First-principles data

formula	space group	functional	result
TiW7Se8S8	P3m1	r²SCAN+D4	unit cell volume 469.7 Å³; number of formula units Z 1; volume per atom 19.57 Å³
Ga4PAsSb2	Amm2	DFT-PBEsol	cell volume (16 atoms) 396.8 Å³
NaSnCl3	R3c	r²SCAN+rVV10	conventional cell volume (hexagonal axes) 849.0 Å³; number of formula units Z 6
InBi3SSeTe4	Cm	rVV10	volume of the unit cell (Z = 2) 652.1 Å³
Y-Zr-Al compound YZr3Al8	R3m	MACE-MPA-0 (machine-learned potential)	unit cell volume (hexagonal axes, Z = 3) 657.2 Å³
SnGeSb4Te8	R-3m	rVV10	volume of the conventional unit cell (hexagonal axes, 42 atoms) 1399 Å³
BaCoZnAl	R3m	CHGNet 0.3.0 (machine-learned potential)	volume of the unit cell (hexagonal axes, 12 atoms) 278.2 Å³
D022 HfAl3	-	DFT (LDA)	volume of the unit cell (Z = 2) 131.3 Å³